DFT results

When Cu2BeSiTe4 in I-4 is calculated with HSE06 with spin-orbit coupling, the offset of the lowest direct bandgap above the fundamental bandgap (HSE06 hybrid functional with spin–orbit interaction) is 0.33 eV and the SOC-induced band gap narrowing (HSE06) is 0.20 eV.